Calculated properties

Q: What does r²SCAN give for the (010) face of orthorhombic CaAu (space group Cmcm) (terminated by Ca over Au)?
A: The surface relaxation Δz of the outer Ca atoms (relative to the slab center, outward positive) is -0.06 Å.